Computed values

chalcopyrite CuGaTe2 (I-42d) was studied in strained cells' levels (r2SCAN, without spin-orbit coupling), where its conduction-band deformation potential equals 7.1 eV.
An ultrathin sheet of 1T-PtSe2 (P-3m1) (4 ML) was studied in DFT (LDA), where its cleavage energy Ecl equals 0.43 J m-2.
Pt8Ga2As (P4/mmm) was studied in DFT-r2SCAN, where its Pt 5d contribution to N(EF) in states per eV per Pt atom equals 0.59, its Ga 4s contribution to N(EF) in states per eV per Ga atom equals 0.062, its Ga 4p contribution to N(EF) in states per eV per Ga atom equals 0.063, its As 4s contribution to N(EF) in states per eV per As atom equals 0.005 and its As 4p contribution to N(EF) in states per eV per As atom equals 0.091.
Ba2CuO2Se (P4/mmm) was studied in DFT-r2SCAN, where its magnetic moment per atom equals 0.00 Bohr magnetons per atom.